Simulation summary

Formula & Symmetry & Theory & Mean distance between the antimony site and the 2 closest atoms [Å] \\
\hline
monoclinic ordered In0.25Ga0.75Sb0.25As0.75 & #6 & r²SCAN & 2.602 \\